DFT results

1. NiIrSi (Pnma): r2SCAN mean Ni Bader volume 10.2 Å³, mean Ir Bader volume 18.1 Å³, mean Si Bader volume 8.2 Å³
2. Ir2PtAl3 (P4/mmm), in the Co2PtAl3 lattice: PBEsol incompressibility 367 GPa
3. LiLa3HfTiO9 (P21/c): HSE06 computed VBM–CBM gap 5.22 eV
4. YScSe3 (R3): HSE06 computed direct band gap 2.36 eV, computed band gap in the presence of spin-orbit coupling 2.05 eV, computed minimum direct band gap with spin-orbit coupling 2.22 eV
5. BaCa2Sn (Cmcm): r2SCAN+SOC DOS within ~0.2 eV of EF 0.356 states/eV per atom
6. Hf4TiN5 (I4/m): r2SCAN stiffness matrix element C11 538 GPa, stiffness matrix element C12 149 GPa, stiffness matrix element C13 117 GPa, stiffness matrix element C33 600 GPa, stiffness matrix element C44 139 GPa, stiffness matrix element C66 157 GPa
7. NaFeCl3 (P21/m): r2SCAN+U+rVV10 spacing between the uppermost valence band and the next one of like spin 0.00 eV
8. K2NaVCl6 (Fm-3m): r2SCAN+U+rVV10 shifted to the HSE06 gap long-wavelength refractive index 1.70, high-frequency dielectric constant 2.88, refractive index at 589 nm 1.73, Abbe no. 28, lowest photon energy with direct absorption coefficient α_dir ≥ 1 μm⁻¹ 3.14 eV, computed absorption threshold measured from the band-gap energy 0.18 eV
9. Ti4GeC2S (P-6m2): PBEsol E_form -1.15 eV/atom
10. Mg2Pd5As (Pbam): r2SCAN unscreened plasma energy of the conduction electrons 3.51 eV, lowest principal unscreened plasma frequency 3.03 eV, LSPR quality factor −ε′/ε″ (λ = 633 nm) 0.26, solar energy absorption of an opaque layer 38 %, T_lum (film thickness 10 nm) 22 %, hyperbolic window width 0.00 eV
11. CdZn2O3 (I-4m2): PET-OMat-S+D3(BJ) (machine-learned potential) average volume per atom 13.5 Å3/atom
12. Li2Tl2USe4 (C2/m): r2SCAN+rVV10 E_above_hull 0.0 meV/atom, cohesive energy of the solid 3.92 eV/atom, ρ 7.00 g/cm³, formation energy per atom including spin-orbit coupling -1.135 eV/atom
13. ZrPdIn (P63/mmc): PBEsol min. optical phonon freq. at Γ (imag. as negative) 64.45 cm^-1
14. SrAg5 (F-43m): mBEEF DOS within ~0.2 eV of EF 0.442 states/eV per atom
15. La4GeSbSe2 (P2/m): r2SCAN+rVV10 stiffness matrix element C44 53.1 GPa, stiffness matrix element C55 52.0 GPa, stiffness matrix element C66 39.3 GPa, stiffness matrix element C15 -21.8 GPa, stiffness matrix element C25 19.2 GPa, stiffness matrix element C35 0.1 GPa
16. V5S4(1 0 1) surface (I4/m), 5.9 Å thick layer: HSE06 WF 3.83 eV
17. C16H18N4O4 (P-1): r2SCAN + SOC spin splitting of the valence band 0.00 meV, coefficient α of the SOC-induced valence-band spin splitting 0.00 eV Å, conduction band spin-splitting energy 0.00 meV, CB spin-splitting coefficient α 0.00 eV Å
18. Cs2LiNp2S6 (C2/m): HSE06 computed VBM–CBM gap 0.89 eV
19. SrIn6Sn2 (P-3m1): r2SCAN number of electrons in occupied 5s states per In atom 1.3, occupied In 5s band center relative to the Fermi level -4.74 eV, number of electrons in occupied 5p states per In atom 1.8, occupied In 5p band center relative to the Fermi level -3.48 eV, number of electrons in occupied 5s states per Sn atom 1.5, occupied Sn 5s band center relative to the Fermi level -6.97 eV
20. Sr4Te3 (R-3m): GAM E_form -1.12 eV/atom
21. ZrGeMoO6 (P42nm): r2SCAN+U average spin moment per Mo atom including induced moments 2 μB
22. IGZO (P2/m), Ga–H defect pair (Ga_Zn–H_i), chemically ordered alloy: r2SCAN association energy (Ga_Zn⁺ + H_i⁺ ⇌ (Ga_Zn-H_i)²⁺, > 0 is attractive) -0.53 eV
23. SnTiPt2Se8 (P2/m): HSE06 computed minimum direct band gap 0.884 eV, hole effective mass mh* harmonically averaged over directions 0.500 m0
24. Pt5InP (P4/mmm), dilute F atom occupying a P lattice site (FP): r2SCAN heat of solution ΔH_sol at the solubility limit 4.30 eV, volume change 2.2 Å³ per solute atom